DFT results

According to r²SCAN+rVV10, Al(OH)$_{2}$F·2H$_{2}$O (Imm2, No. 44) has a total spin moment of 0.00 μB/formula unit.